* Hf5TiNi4Zn2 intermetallic in No. 139: DFT (r2SCAN) cell volume V 383.0 Å³, number of atoms in the cell 24
* Cs2UO2(P2O7) in Pmmn: DFT (r2SCAN) conventional cell volume 1009 Å³, number of formula units Z 4
* yttrium zinc chloride Y3ZnCl3 in No. 221: DFT (PBEsol) unit-cell volume 169.3 Å³, number of atoms in the cell 7
* Sn2GeSi in No. 115: PBE+D3(BJ) unit cell volume (4 atoms) 112.9 Å³
* lead uranate in No. 57: r2SCAN+rVV10 cell volume V (24 atoms) 361.2 Å³
* BiSbS4 in C2/m: r2SCAN+rVV10 volume of the unit cell 575.8 Å³, number of atoms in the cell 24
* cubic SrTiO3 in Pm-3m: DFT (PBE) cell volume V 61.28 Å³, number of atoms in the cell 5
* MgHg4S4Se in Imm2: MACE-MPA-0 (machine-learned potential) cell volume V (20 atoms) 541.0 Å³
* silver scandium telluride AgScTe2 in No. 164: r2SCAN+rVV10 conventional cell volume 104.0 Å³, number of atoms in the cell 4
* PtAgCu2 intermetallic in No. 123: PET-OMAD-S (machine-learned potential) conventional cell volume 54.12 Å³, number of atoms in the cell 4
* indium gallium telluride InGaTe3 in No. 9: r2SCAN+rVV10 unit cell volume 671.0 Å³, number of formula units Z 4
* LuIrIn5 intermetallic in No. 123: DFT (PBE) conventional cell volume (7 atoms) 162.4 Å³, volume per atom 23.20 Å³
* SnGeN2 in Ima2: DFT (PBEsol) conventional cell volume 221.1 Å³, number of formula units Z 4
* SbAsSeS2 in P21/c: r2SCAN+D4 volume of the unit cell 524.4 Å³, number of atoms in the cell 20, volume per atom 26.22 Å³
* D022 VNi3 in No. 139: DFT (PBEsol) cell volume V 86.11 Å³, number of formula units Z 2, volume per atom 10.76 Å³
* tantalum molybdenum oxide Ta2MoO7 in No. 1: r2SCAN+U+rVV10 cell volume V (20 atoms) 235.8 Å³
* thallous fluoride in No. 221: vdW-DF-cx cell volume (Z = 1) 37.09 Å³, volume per atom 18.55 Å³
* columbium: PET-OMat-S (machine-learned potential) unit cell volume (2 atoms) 36.58 Å³
* hafnium niobium vanadium nitride HfNbV2N4 in No. 123: DFT (PBEsol) unit cell volume (Z = 1) 79.06 Å³, volume per atom 9.882 Å³
* bismuth cobalt oxide BiCoO4 in No. 109: r2SCAN+U cell volume (Z = 4) 284.4 Å³
* zinc molybdenum oxide in No. 88: B1WC conventional cell volume 261.4 Å³, number of formula units Z 4
* Heusler MnCo2Sb in No. 225: DFT (r2SCAN) cell volume 213.4 Å³, number of formula units Z 4
* cesium rubidium magnesium phosphide CsRbMg2P2 in No. 129: DFT (r2SCAN) volume of the unit cell 335.8 Å³, number of formula units Z 2, volume per atom 27.98 Å³
* hafnium titanium nitride HfTi2N in No. 65: hybrid DFT (HSE06) unit cell volume 118.0 Å³, number of atoms in the cell 8